Calculated properties

r2SCAN+rVV10 gives AuYTe2 (R3m, No. 160) a strain ε of the layer when freed from the bulk of -0.2 %, a bulk interlayer spacing of 7.00 Å and a shortest interlayer contact of 4.07 Å.